Simulation summary

* Se4 Sr1 Tb2 (space group Pnma): r2SCAN+rVV10 shifted to the HSE06 gap refractive index at 589 nm (along a) 2.66, refractive index at 589 nm (along b) 2.74, refractive index at 589 nm (along c) 2.73
* As1 Fr2 Li1 O4 (space group Cmc2_1): r2SCAN shifted to the HSE06 gap refractive index at 589 nm (along a) 1.74, refractive index at 589 nm (along b) 1.73, refractive index at 589 nm (along c) 1.73
* F6 Sn2 Zn1 (space group P2_1/c): r2SCAN shifted to the HSE06 gap refractive index at 589 nm (along b) 1.66, refractive index at 589 nm (at 5° from c) 1.67, refractive index at 589 nm (nearly perpendicular to the bc plane) 1.68
* Y2MnHfO6 (space group P21/c): r2SCAN+U shifted to the HSE06 gap refractive index at 589 nm (at 22° from c) 2.00, refractive index at 589 nm (at 11° from a) 2.06, refractive index at 589 nm (along b) 2.06
* C13H15NO4S (space group P2_1): r2SCAN+rVV10 shifted to the HSE06 gap refractive index at 589 nm (nearly perpendicular to the ab plane) 1.73, refractive index at 589 nm (along b) 1.74, refractive index at 589 nm (at 5° from a) 1.84
* Ag2 In1 Sc1 Se4 (space group I-4): r2SCAN+rVV10 shifted to the HSE06 gap refractive index at 589 nm (across c) 2.86, refractive index at 589 nm (along c) 2.92
* As2 Mn1 O8 Zr1 (space group I-4m2): r2SCAN+U shifted to the HSE06 gap refractive index at 589 nm (across c) 1.90, refractive index at 589 nm (along c) 2.02
* Cr1 Cs2 Cu1 S4 (space group C2/c): r2SCAN+rVV10 shifted to the HSE06 gap refractive index at 589 nm (at 15° from a) 2.51, refractive index at 589 nm (at 43° from c) 2.70, refractive index at 589 nm (at 8° from b) 2.75
* Li1 Pb1 S4 U1 (space group Imma): r2SCAN shifted to the HSE06 gap refractive index at 589 nm (along a) 3.26, refractive index at 589 nm (along b) 3.09, refractive index at 589 nm (along c) 3.28
* Li2SrNb2O7 (space group I4/mmm): r2SCAN shifted to the HSE06 gap refractive index at 589 nm (across c) 2.17, refractive index at 589 nm (along c) 2.18
* MgMnO3 (space group R-3): r2SCAN+U shifted to the HSE06 gap refractive index at 589 nm (across c) 2.37, refractive index at 589 nm (along c) 2.25
* C12H8N6O2S (space group C2/c): r2SCAN+rVV10 shifted to the HSE06 gap refractive index at 589 nm (nearly perpendicular to the bc plane) 1.79, refractive index at 589 nm (along b) 1.87, refractive index at 589 nm (at 5° from c) 2.12
* Mn1 O7 P2 Ra1 (space group P-1): r2SCAN+U shifted to the HSE06 gap refractive index at 589 nm (at 23° from b) 1.68, refractive index at 589 nm (at 12° from c) 1.69, refractive index at 589 nm (at 30° from a) 1.70
* Al4 Gd3 O12 Y1 (space group Pm): r2SCAN shifted to the HSE06 gap refractive index at 589 nm (along b) 1.91, refractive index at 589 nm (along c) 1.92, refractive index at 589 nm (along a) 1.93
* Tl2Zn3RuF12 (space group R-3m): r2SCAN shifted to the HSE06 gap refractive index at 589 nm (across c) 1.65, refractive index at 589 nm (along c) 1.67
* Ca1 Mg14 Ni1 O16 (space group P4/mmm): r2SCAN+U shifted to the HSE06 gap refractive index at 589 nm (across c) 1.73, refractive index at 589 nm (along c) 1.75
* B1 O6 V3 (space group Pnma): r2SCAN+U shifted to the HSE06 gap refractive index at 589 nm (along a) 2.37, refractive index at 589 nm (along b) 2.59, refractive index at 589 nm (along c) 2.27
* Gd2(C2O4)(HPO3)2·4H2O (space group P-1): r2SCAN shifted to the HSE06 gap refractive index at 589 nm (at 47° from b) 1.57, refractive index at 589 nm (at 43° from b) 1.63, refractive index at 589 nm (at 37° from c) 1.67
* Ag2 In2 Se6 Si1 (space group Cc): r2SCAN+rVV10 shifted to the HSE06 gap refractive index at 589 nm (along b) 2.89, refractive index at 589 nm (at 9° from c) 2.92, refractive index at 589 nm (nearly perpendicular to the bc plane) 2.97
* BaVO(H2PO4)(PO4)·H2O (space group P21/c): r2SCAN+U shifted to the HSE06 gap refractive index at 589 nm (along b) 1.66, refractive index at 589 nm (at 4° from a) 1.67, refractive index at 589 nm (nearly perpendicular to the ab plane) 1.79
* Zn3Ga2Se6 (space group R3): r2SCAN shifted to the HSE06 gap refractive index at 589 nm (across c) 2.70, refractive index at 589 nm (along c) 2.75
* Br2 Cs1 Hg1 I1 (space group P2_1/m): r2SCAN+rVV10 shifted to the HSE06 gap refractive index at 589 nm (along b) 1.88, refractive index at 589 nm (at 5° from c) 2.10, refractive index at 589 nm (nearly perpendicular to the bc plane) 2.29
* Cs2PbCl2F2 (space group I4/mmm): r2SCAN+rVV10 shifted to the HSE06 gap refractive index at 589 nm (across c) 1.73, refractive index at 589 nm (along c) 1.84
* Ag1 Na5 S3 (space group C2/c): r2SCAN shifted to the HSE06 gap refractive index at 589 nm (perpendicular to the bc plane) 2.09, refractive index at 589 nm (along b) 2.12, refractive index at 589 nm (along c) 2.15
* Ga2 Sr1 Te4 (space group I422): r2SCAN+rVV10 shifted to the HSE06 gap refractive index at 589 nm (across c) 3.25, refractive index at 589 nm (along c) 3.67
* Ca3 Co1 Mn1 O6 (space group C2/c): r2SCAN+U shifted to the HSE06 gap refractive index at 589 nm (along b) 2.12, refractive index at 589 nm (at 35° from c) 2.12, refractive index at 589 nm (at 38° from a) 2.21
* C10H22O2Sn (space group P-1): r2SCAN+rVV10 shifted to the HSE06 gap refractive index at 589 nm (nearly perpendicular to the ab plane) 1.67, refractive index at 589 nm (at 9° from b) 1.67, refractive index at 589 nm (nearly perpendicular to the bc plane) 1.71
* CdC10N2H8I2 (space group Cmmm): r2SCAN+rVV10 shifted to the HSE06 gap refractive index at 589 nm (along a) 2.10, refractive index at 589 nm (along b) 2.07, refractive index at 589 nm (along c) 1.78
* Ga1 In1 S3 (space group C2/m): r2SCAN+rVV10 shifted to the HSE06 gap refractive index at 589 nm (at 11° from a) 2.55, refractive index at 589 nm (along b) 2.71, refractive index at 589 nm (at 15° from c) 2.79
* H1 I2 Tl2 (space group C2/m): r2SCAN+rVV10 shifted to the HSE06 gap refractive index at 589 nm (at 9° from c) 2.52, refractive index at 589 nm (along b) 2.65, refractive index at 589 nm (nearly perpendicular to the bc plane) 2.70
* F6 Ir1 Zn1 (space group P-31c): r2SCAN shifted to the HSE06 gap refractive index at 589 nm (across c) 1.72, refractive index at 589 nm (along c) 1.76
* C2H10CrN2O4 (space group P2_12_12_1): r2SCAN+U+rVV10 shifted to the HSE06 gap refractive index at 589 nm (along a) 1.79, refractive index at 589 nm (along b) 1.78, refractive index at 589 nm (along c) 1.80